We ran DFT-r2SCAN on Ba2Al7Sn in P-4m2 and found that its D(E_F) with spin-orbit interaction is 0.22 per eV per atom. We ran DFT-r2SCAN on CaSrNF in R3m (remark: signs depend on the cell's orientation) and found that its second-order nonlinear coefficient d31 is 6.89 pm/V, its second-order nonlinear coefficient d22 is -6.73 pm/V and its second-order nonlinear coefficient d33 is -1.57 pm/V. We ran r²SCAN shifted to the HSE06 gap on PuAg2LaO2Se2 in P4mm and found that its calculated absorption edge offset above E_g is 0.25 eV, its direct optical absorption onset E_onset at 10 μm⁻¹ is 2.83 eV, its direct optical absorption coefficient α at λ = 589 nm is 2.5 per μm and its photovoltaic efficiency limit of a 0.5 μm film from direct optical transitions is 17.8 %. We ran r²SCAN+U on nickel orthosilicate olivine and found that its percent expansion of the a axis for 1% volume expansion is 0.42, its Δb/b (%) per 1% ΔV/V is 0.36 and its Δc/c (%) per 1% ΔV/V is 0.22. When C3H4N2O2 in C2/c is calculated with r²SCAN+rVV10, the electron effective mass m_n* (density of states) is 1.9 mₑ, the effective DOS N_c (T = 300 K) is 6.4e+19 cm⁻³, the ΔE to next CB is 0.40 eV, the effective mass of holes is 4.9 mₑ, the effective hole mass for density of states calculations is 4.9 mₑ and the effective DOS N_v (T = 300 K) is 2.7e+20 cm⁻³. When KSb4F13 in I-4 is calculated with DFT-r2SCAN (remark: without LO-TO splitting), the highest-frequency Γ mode without LO–TO splitting is 578 cm^-1. When Bi3AsTe6 in R3m is calculated with r²SCAN+rVV10 and r²SCAN (remark: signs depend on the cell's orientation), the e15 is 0.77 C/m², the e22 is -1.12 C/m², the e31 is 0.01 C/m² and the e33 is 0.17 C/m². We ran r²SCAN+D3(BJ)-ATM on AuPt2La2 in P4/mbm (remark: doubtful) and found that its density of states within about 0.2 eV of the Fermi energy is 0.510 states/eV per atom. We ran DFT-r2SCAN on Ag2TbSi2 in I4/mmm and found that its d_NN(Si–Si) is 2.28 Å, its shortest Ag–Si distance is 2.58 Å and its shortest Tb–Si distance is 3.14 Å. When Y2MgPd9 in P4/mmm is calculated with DFT-r2SCAN, the L* (CIELAB colour) is 76, the a* is -5, the CIELAB yellow-blue coordinate b* is -8 and the CIE 1976 a,b chroma is 9. When Hg2PoTe in P4/mmm (ε_[110] = +1%, uniaxial) is calculated with DFT-HSE06 (remark: without LO-TO splitting), the highest-frequency Γ mode without LO–TO splitting is 101 cm^-1. We ran r²SCAN+rVV10 on NiSr3As2 in Pnma and found that its mean Bader charge on strontium atoms is 1.32 e, its mean Bader charge on nickel atoms is -0.50 e and its mean Bader charge on arsenic atoms is -1.73 e.